DFT results

amorphous Ge25Sb16Se59 (at.%) | r2SCAN+rVV10 (remark: a learned potential made the glass) | density: 4.74 g/cm³
ordered Ba0.5Sr0.5Si2 (space group No. 216) | r2SCAN | density: 3.788 g/cm³ | nearest-neighbor distance averaged over all atoms: 2.795 Å | unit cell dimension a: 8.394 Å | mean bond length between the Si site and its 6 nearest neighbours: 2.942 Å
amorphous As7Se73S20 (at.%) | r2SCAN+rVV10 (remark: a learned potential made the glass) | density: 3.816 g/cm³ | Young modulus: 11.445 GPa | mean coordination: 2.067 | average distance between bonded atoms: 2.314 Å | ΔE_form: 0.082 eV atom⁻¹
SrMg2SnGe (space group No. 123), (2+2) SL | r2SCAN | density: 4.244 g/cm³ | nearest-neighbor distance averaged over all atoms: 2.908 Å | unit cell dimension a: 4.626 Å | lattice parameter c: 11.98 Å | average distance between Sn and its 5 nearest neighbours: 2.893 Å | average distance between Ge and its 5 nearest neighbours: 2.728 Å